Simulation summary

With r2SCAN+rVV10, we obtain for monoclinic GaBi3SeTe5 (Pm, No. 6) a volume of the conventional unit cell of 325.0 Å³ and a number of atoms in the cell of 10. With PET-MAD-S 1.6 (machine-learned potential), we obtain for trigonal YScGaN3 (P3m1, No. 156) a volume of the conventional unit cell of 70.28 Å³ and a number of formula units Z of 1. Calculations on orthorhombic Th2PtSi3 (Imm2, No. 44) with DFT-r2SCAN yield a volume of the conventional unit cell of 251.2 Å³ and a number of formula units Z of 2. Calculations on tetragonal MgZnSn2As4 (I-4, No. 82) with DFT-PBEsol yield a volume of the conventional unit cell (16 atoms) of 419.8 Å³ and a volume per atom of 26.24 Å³. Calculations on CdAl2GeP4 (I-42m) with DFT-r2SCAN yield a volume of the conventional unit cell (Z = 2) of 342.4 Å³ and a volume per atom of 21.40 Å³. Calculations on PbZn(SO4)2 (R-3) with DFT-r2SCAN yield a volume of the conventional unit cell (hexagonal axes) of 430.2 Å³ and a number of atoms in the cell of 36. Calculations on triclinic AuTaO4 (P-1, No. 2) with r2SCAN+U yield a volume of the conventional unit cell (Z = 2) of 157.3 Å³. With optB88-vdW, we obtain for Ba2Sc4HfZrO12 (Pm) a volume of the conventional unit cell of 257.0 Å³, a number of formula units Z of 1 and a volume per atom of 12.85 Å³. With r2SCAN+D3(BJ), we obtain for orthorhombic Cs4CuAg3O4 (Fmm2, No. 42) a volume of the conventional unit cell of 1240 Å³ and a number of atoms in the cell of 48. With rVV10, we obtain for trigonal Sn2ZrS3Te3 (P3m1, No. 156) a volume of the conventional unit cell (Z = 1) of 252.3 Å³ and a volume per atom of 28.04 Å³. Calculations on orthorhombic LaPdIn2Si (Imm2, No. 44) with MACE-MPA-0 (machine-learned potential) yield a volume of the conventional unit cell (10 atoms) of 225.0 Å³ and a volume per atom of 22.50 Å³. Calculations on monoclinic Na2CuF4 (P21/c, No. 14) with r2SCAN+U yield a volume of the conventional unit cell of 167.4 Å³, a number of atoms in the cell of 14 and a volume per atom of 11.96 Å³. Calculations on Na4MnN2S (P4/mmm) with SevenNet-l3i5 (machine-learned potential) yield a volume of the conventional unit cell of 123.3 Å³ and a number of atoms in the cell of 8. Calculations on Zr2AlN (P63/mmc) with DFT-PBEsol yield a volume of the conventional unit cell of 128.5 Å³ and a number of formula units Z of 2. With DFT-PBE, we obtain for tetragonal GeSn2N4 (I-42d, No. 122) a volume of the conventional unit cell (Z = 4) of 388.0 Å³ and a volume per atom of 13.86 Å³. Calculations on triclinic C13H10Cl2O3 (P-1, No. 2) with r2SCAN+rVV10 yield a volume of the conventional unit cell of 585.8 Å³ and a number of formula units Z of 2.